[rVV10] InSeI [C2/m, no. 12]: cell volume V (12 atoms) = 418.5 Å³, volume per atom = 34.87 Å³